DFT results

crystal  symmetry  case  method  average isomer shift relative to Ru metal [mm/s]
Zr2Ru12P7  P-6  99Ru Mössbauer spectrum  DFT-r2SCAN  -0.40
monoclinic Ge1 La3 Ru1  Pm  Mössbauer hyperfine parameters of 99Ru  DFT-r2SCAN  -0.06
monoclinic Pt3 Rh2 Ru4  C2/m  Mössbauer hyperfine parameters of 99Ru  DFT-r2SCAN  -0.12